DFT results

Formula, Space group, System, Functional, Remark, Result
LaScO₃(010) with a Na(110) overlayer, -, -, r2SCAN+rVV10, -, interface spacing 1.19 Å
sanbornite (BaSi₂O₅), -, "(1 1 0) slab, terminated by O over O and SiO", r2SCAN meta-GGA, -, offset of occupied surface levels above the VB edge 2.11 eV; offset of the empty surface band minimum below the bulk CBM 0.14 eV; mean in-plane tensile surface stress 1.8 N/m
AgW2O2F9, P2/c, -, r2SCAN+rVV10, -, EFG Vzz (Ag) -0.97 ×10²¹ V/m²; ηQ(Ag) 0.03; EFG Vzz (W) -2.68 ×10²¹ V/m²; ηQ(W) 0.67; EFG Vzz (O) -5.16 ×10²¹ V/m²; ηQ(O) 0.04
Na5LiSbAs, R3m, -, GGA-PBEsol, -, "near-Fermi-level density of states (DOS, window half-width ≈ 0.2 eV) 0.051 states/eV per atom"
Ca₂CuZn₂P₃, P6₃/mmc, mobile electrons, HSE06+SOC, -, Seebeck coefficient at 300 K and a carrier concentration of 1e+18 cm⁻³ -575 μV/K; Seebeck coefficient at 300 K and a carrier concentration of 1e+19 cm⁻³ -378 μV/K; Seebeck coefficient at 300 K and a carrier concentration of 1e+20 cm⁻³ -194 μV/K; Seebeck coefficient at 300 K and a carrier concentration of 1e+21 cm⁻³ -59 μV/K
La₃EuO₄Cl₄, Pmm2, -, r2SCAN meta-GGA, -, average volume per atom 19.2 Å³ per atom
Sc₄Os₃Ru₃Co₂, R3̄m, 1 + 1 superlattice, LDA+SOC, -, "near-Fermi-level density of states (DOS, window half-width ≈ 0.4 eV) 1.076 states/eV per atom; highest spin moment of any atom 0.217 Bohr magnetons; largest magnitude of the atomic orbital moment μL 0.020 Bohr magnetons"
K₃GaO₃, C2/m, -, HSE06 hybrid DFT, -, computed minimum vertical gap between the valence and conduction bands 4.33 eV; computed electronic band gap Eg with SOC included 4.33 eV
LaCdTiNbO₇(1 1 2) surface, Imma, -, GGA-PBEsol, -, γ_surf 1.12 J/m^2
YPO₄(100) with a Cu(001) overlayer, -, -, r2SCAN+rVV10 with HSE06 band edges, -, Schottky barrier to the conduction band 3.43 eV
tetragonal TaNi₂(001) on a hexagonal SrPd₅(101̄0) substrate, -, -, r2SCAN+rVV10, -, W_sep 4.24 J/m^2; shortest nearest-neighbour distance across the interface 2.38 Å; work function of TaNi₂ minus that of SrPd₅ -0.13 eV
Be₂C₃, Pnnm, +1.2% uniaxial strain along [010], AK13, -, ⟨ε∞⟩ 6.709; n∞ (orientational average) 2.590
CuMg4O5, I4/mmm, -, r2SCAN+U, -, transport spin polarisation -100 %
SrAg2SnSe2S2, C2, 119Sn Mössbauer spectrum, r2SCAN+rVV10, -, Sn isomer shift δ (vs. CaSnO₃ or SnO₂) 1.48 mm/s; QS(Sn) -0.14 mm/s; EFG Vzz (Sn) 1.52 ×10²¹ V/m²; ηQ(Sn) 0.77
Ti₄InSnN₂, P6̄m2, -, r2SCAN meta-GGA, -, D(EF) 0.58 per eV per atom
Sn3Te4, R-3m, -, r2SCAN+rVV10, "metallic, and in good metals electrons carry most of the heat", Pugh's ductility index (B/G) 3.17; longitudinal speed of sound 2.67 km s⁻¹; transverse sound velocity 1.26 km s⁻¹; Debye-averaged speed of sound 1.42 km s⁻¹; Debye temp. 133 K; minimum phonon thermal conductivity 0.29 W/(m K)
PdAlO2, P63/mmc, -, r2SCAN meta-GGA, -, heat of formation -2.22 eV/atom
Bi6HfO8(PO4)2, C2, Bi on Hf's site, HSE06 hybrid DFT, -, trap level Et − Ev (1−/3−) 4.01 eV; trap depth Ec − Et (1−/3−) 0.10 eV
Ca₄CuGa, I422, -, r2SCAN meta-GGA, -, EFG Vzz (Ca) 2.63 ×10²¹ V/m²; ηQ(Ca) 0.78; size of the Ca NMR quadrupolar coupling CQ 2.59 MHz; frequency of the uppermost Ca NQR line 0.520 MHz; EFG Vzz (Cu) -1.74 ×10²¹ V/m²; ηQ(Cu) 0.00
Sr₂Fe₂Ge₂N, C2/m, -, r2SCAN meta-GGA, -, D(EF) 0.26 per eV per atom
inverse spinel CuFe₂O₄, Imma, -, r2SCAN+U, -, copper phonon band centre 208 cm^-1; iron phonon band centre 252 cm^-1; oxygen phonon band centre 432 cm^-1
Rb₃KMn₂Cl₈, P3̄m1, -, r2SCAN+U+rVV10, -, heat of formation -1.94 eV/atom
SrCaPdAg, F4̄3m, -, r2SCAN meta-GGA, -, real dielectric function ε1(633 nm) -11; imaginary part of the dielectric function at 633 nm 11
cubic CsPbCl₃, Pm3̄m, -, r2SCAN+rVV10 and r2SCAN, -, wavenumber ν̃ of the most intense IR line 142 cm^-1; integrated intensity of the strongest infrared absorption band 1361 km/mol; infrared intensity sum 1501 km/mol; maximum polar LO phonon wavenumber 241 cm^-1